Calculated properties

GdCoO₃ in Pnma by DFT-r2SCAN → unit cell volume 210.6 Å³, number of atoms in the cell 20
BeGa₂S₄ in I-42m by DFT-r2SCAN → unit cell volume 270.1 Å³, number of atoms in the cell 14, volume per atom 19.29 Å³
Gd₃GaO₆ in Cmc2₁ by DFT-HSE06 → unit cell volume 555.2 Å³, number of formula units Z 4
Sc₂TaCo₃ in Cmmm by DFT-r2SCAN → unit cell volume (12 atoms) 181.6 Å³
HfRh₂Au in Fm-3m by DFT-r2SCAN → unit cell volume 257.8 Å³, number of formula units Z 4, volume per atom 16.11 Å³
HfTiVN3 in P3m1 by DFT-PBE → unit cell volume 60.36 Å³, number of atoms in the cell 6
Ti₅V₂MnFe₁₆Si₈ in I4/mmm by DFT-r2SCAN → unit cell volume (64 atoms) 709.8 Å³, volume per atom 11.09 Å³
Pb3SnTe4 in C2/m by GFN1-xTB (tight binding) → unit cell volume 460.9 Å³, number of formula units Z 2, volume per atom 28.81 Å³
argentic oxide in P4₂/mmc by BLYP → unit cell volume 64.18 Å³, number of formula units Z 2, volume per atom 16.05 Å³
ThNiPt2 in Pnma by DFT-r2SCAN → unit cell volume 286.7 Å³, number of atoms in the cell 16
Y₄IrI₅ in C2/m by DFT-PBEsol → unit cell volume 655.4 Å³, number of formula units Z 2, volume per atom 32.77 Å³
LaCoInO₅ in Pbam by r²SCAN+U → unit cell volume 408.3 Å³, number of atoms in the cell 32, volume per atom 12.76 Å³